Calculations on interstitial O in monazite-type BiPO4 (P21/c) with r2SCAN with HSE06 band edges (remark: further charges may be stable) yield a trap level Et − Ev (2+/0) of 1.04 eV, a trap depth Ec − Et (2+/0) of 4.29 eV, a trap level Et − Ev (0/2−) of 2.70 eV and a trap depth Ec − Et (0/2−) of 2.63 eV.

Calculations on a Si interstitial (Siᵢ) in monoclinic Ba₂SiSe₄ (P2₁/m) with HSE06 yield a trap level Et − Ev (4+/2+) of 0.12 eV, a trap depth Ec − Et (4+/2+) of 3.13 eV, a trap level Et − Ev (2+/0) of 1.46 eV, a trap depth Ec − Et (2+/0) of 1.79 eV, a trap level Et − Ev (0/−) of 1.90 eV and a trap depth Ec − Et (0/−) of 1.35 eV.

Calculations on substitutional N on the O site (N_O) in monoclinic Li₆Ho(BO₃)₃ (P2₁/c) (atomic position 4e: 0.35, 0.69, 0.16) with r2SCAN with HSE06 band edges (remark: 4f levels left out) yield a trap level Et − Ev (+/0) of 0.67 eV, a trap depth Ec − Et (+/0) of 5.92 eV, a trap level Et − Ev (0/−) of 2.48 eV and a trap depth Ec − Et (0/−) of 4.10 eV.

With r2SCAN with HSE06 band edges, we obtain for substitutional Al on the Sn site (Al_Sn) in tetragonal MgSnP₂ (I-42d) a trap level Et − Ev (0/−) of 0.05 eV and a trap depth Ec − Et (0/−) of 2.04 eV.

With HSE06, we obtain for a vacant Se site (Va_Se) in tetragonal ZnAl₂Se₄ (I-4) a trap level Et − Ev (2+/0) of 1.31 eV and a trap depth Ec − Et (2+/0) of 1.99 eV.

Calculations on interstitial H (Hᵢ) in orthorhombic Sr₂MgSb₂ (Cmc2₁) with HSE06 yield a trap level Et − Ev (+/−) of 0.64 eV and a trap depth Ec − Et (+/−) of 0.72 eV.

With r2SCAN, we obtain for interstitial Fe in amorphous Si2N2O (mean over sites) (remark: the same calculation in HSE06 failed its lab check in oxides; a learned potential made the glass) a trap level Et − Ev (2+/+) of 0.77 eV, a trap level Et − Ev (+/0) of 1.75 eV and a trap level Et − Ev (2+/0) of 1.26 eV.

Calculations on substitutional Si on the N site (Si_N) in wurtzite AlN (P6₃mc) with HSE06 (remark: further charges may be stable) yield a trap level Et − Ev (0/−) of 2.91 eV and a trap depth Ec − Et (0/−) of 2.69 eV.

Calculations on Cu on Ge's site in CuGeAsS (R3m) with r2SCAN with HSE06 band edges (remark: further charges may be stable) yield a trap level Et − Ev (0/−) of 0.07 eV, a trap depth Ec − Et (0/−) of 0.32 eV, a trap level Et − Ev (−/2−) of 0.20 eV and a trap depth Ec − Et (−/2−) of 0.19 eV.

Calculations on substitutional Tb on the Li site (Tb_Li) in cubic Li₂MgSi (P-43m) (atomic position 4e: 0.23, 0.23, 0.23) with HSE06 (remark: further charges may be stable; 4f levels left out) yield a trap level Et − Ev (2+/+) of 0.42 eV, a trap depth Ec − Et (2+/+) of 0.07 eV, a trap level Et − Ev (+/0) of 0.48 eV and a trap depth Ec − Et (+/0) of 0.02 eV.

Calculations on C on B's site next to Si on B's site in BN (F-43m) with PBE0 yield a trap level Et − Ev (2+/0) of 4.14 eV.

With HSE06, we obtain for substitutional Li on the Mg site (Li_Mg) in trigonal BaMg₅As₄ (P-3m1) (1b position, fractional coordinates 0, 0, 0.5) a trap level Et − Ev (0/−) of 0.01 eV and a trap depth Ec − Et (0/−) of 1.37 eV.

Calculations on the complex formed by substitutional Si on the Zr site and an O interstitial (Si_Zr–Oᵢ) in baddeleyite (ZrO₂) with PBE0 (remark: the host may rearrange around Si_Zr–O_i(+2)) yield a trap level Et − Ev (2+/+) of 1.40 eV.

Calculations on an O interstitial (Oᵢ) in tetragonal PrOBr (P4/nmm) with HSE06 (remark: 4f levels left out) yield a trap level Et − Ev (+/0) of 0.03 eV, a trap depth Ec − Et (+/0) of 5.50 eV, a trap level Et − Ev (0/−) of 2.92 eV, a trap depth Ec − Et (0/−) of 2.61 eV, a trap level Et − Ev (−/2−) of 3.06 eV and a trap depth Ec − Et (−/2−) of 2.46 eV.

Calculations on substitutional N on the Te site (N_Te) in tetragonal Ga₂Te₅ (I4/m) (Wyck. 8h, x/a = 0.19, y/b = 0.33, z/c = 0) with r2SCAN+rVV10 with HSE06 band edges yield a trap level Et − Ev (0/−) of 0.01 eV and a trap depth Ec − Et (0/−) of 1.50 eV.

With r2SCAN with HSE06 band edges, we obtain for substitutional Sb on the Ge site (Sb_Ge) in orthorhombic ordered Sn₀.₂₅Ge₀.₇₅O₂ (Immm) (4f position, fractional coordinates 0.25, 0.5, 0) (remark: further charges may be stable) a trap level Et − Ev (+/0) of 3.26 eV and a trap depth Ec − Et (+/0) of 0.02 eV.

Calculations on substitutional Zn on the In site (Zn_In) in rhombohedral InF₃ (R-3c) with r2SCAN with HSE06 band edges (remark: further charges may be stable) yield a trap level Et − Ev (0/−) of 3.46 eV and a trap depth Ec − Et (0/−) of 2.99 eV.

Calculations on C on O's site in ε-Ag2V4O11 (C2/m) (site 4i at 0.32 0 0.36) with r2SCAN with HSE06 band edges (remark: further charges may be stable) yield a trap level Et − Ev (4+/3+) of 1.09 eV and a trap depth Ec − Et (4+/3+) of 0.80 eV.

Calculations on antisite Cd on the Ag sublattice (Cd_Ag) in tetragonal AgCd₂GaSe₄ (I-42m) with HSE06 (remark: further charges may be stable) yield a trap level Et − Ev (+/0) of 1.43 eV and a trap depth Ec − Et (+/0) of 0.01 eV.

Calculations on Sb on N's site in wurtzite-derived Mg2SbN3 (Cmc21) (site 8b at 0.16 0.17 0.39) with DD-RSH-CAM (remark: further charges may be stable) yield a trap level Et − Ev (4+/3+) of 0.74 eV, a trap depth Ec − Et (4+/3+) of 2.59 eV, a trap level Et − Ev (3+/2+) of 0.84 eV, a trap depth Ec − Et (3+/2+) of 2.49 eV, a trap level Et − Ev (2+/+) of 1.66 eV and a trap depth Ec − Et (2+/+) of 1.67 eV.

With r2SCAN with HSE06 band edges, we obtain for substitutional P on the Ge site (P_Ge) in hexagonal Ca₃Ge₄ (P6₃/m) (Wyckoff position 2d (2/3, 1/3, 0.25)) a trap level Et − Ev (+/0) of 0.55 eV and a trap depth Ec − Et (+/0) of 0.15 eV.

With HSE06, we obtain for a W interstitial (Wᵢ) in orthorhombic Zr₂WO₄(PO₄)₂ (remark: further charges may be stable) a trap level Et − Ev (6+/5+) of 0.34 eV, a trap depth Ec − Et (6+/5+) of 4.94 eV, a trap level Et − Ev (4+/3+) of 2.28 eV and a trap depth Ec − Et (4+/3+) of 2.99 eV.

With HSE06, we obtain for antisite N on the In sublattice (N_In) in orthorhombic In₂AlN₃ (Cmc2₁) a trap level Et − Ev (2+/+) of 1.10 eV, a trap depth Ec − Et (2+/+) of 0.96 eV, a trap level Et − Ev (+/0) of 1.20 eV and a trap depth Ec − Et (+/0) of 0.86 eV.

Calculations on La on Zr's site next to a vacancy of O in ZrSiO4 (I41/amd) with r2SCAN yield a trap level Et − Ev (+/−) of 2.81 eV and a trap level Et − Ev (−/2−) of 5.35 eV.

With r2SCAN with HSE06 band edges, we obtain for substitutional Co on the Mg site (Co_Mg) in orthorhombic Mg₃WN₄ (Pmn2₁) (4b position, fractional coordinates 0.25, 0.33, 0.5) a trap level Et − Ev (−/2−) of 4.78 eV and a trap depth Ec − Et (−/2−) of 0.05 eV.

Calculations on a vacant S site (Va_S) in monoclinic Bi₃In₅S₁₂ (C2/m) (4i position, fractional coordinates 0.19, 0, 0.35) with HSE06 (remark: further charges may be stable) yield a trap level Et − Ev (2+/0) of 1.64 eV and a trap depth Ec − Et (2+/0) of 0.45 eV.

With HSE06, we obtain for a vacant F site (Va_F) in hexagonal YF₃ (P6₃/m) a trap level Et − Ev (+/0) of 7.49 eV, a trap depth Ec − Et (+/0) of 2.94 eV, a trap level Et − Ev (0/−) of 8.50 eV and a trap depth Ec − Et (0/−) of 1.93 eV.

With r2SCAN with HSE06 band edges, we obtain for Sn on Bi's site in Rb2Bi2(SeO3)3F2 (Cm) (site 2a at 0.71 0 0.18) a trap level Et − Ev (+/−) of 2.52 eV and a trap depth Ec − Et (+/−) of 2.01 eV.

Calculations on interstitial H in WMoTe2Se2 (P-6m2) with r2SCAN+rVV10 with HSE06 band edges yield a trap level Et − Ev (+/0) of 1.02 eV and a trap depth Ec − Et (+/0) of 0.03 eV.

With HSE06, we obtain for Sb vacancy in Li3DySb2 (P-3m1) (remark: further charges may be stable; 4f levels left out) a trap level Et − Ev (+/0) of 0.12 eV and a trap depth Ec − Et (+/0) of 0.00 eV.

With DD-RSH-CAM, we obtain for interstitial H (Hᵢ) in tetragonal Ca₄GeP₄ (P4₂/nmc) a trap level Et − Ev (+/0) of 0.93 eV and a trap depth Ec − Et (+/0) of 0.03 eV.

With HSE06, we obtain for P on Ge's site next to P on Si's site in zinc-blende SiGe (F-43m) (an ordered alloy) (remark: P_Ge–P_Si can rearrange into a lower defect) a trap level Et − Ev (+/0) of 0.52 eV and a trap depth Ec − Et (+/0) of 0.57 eV.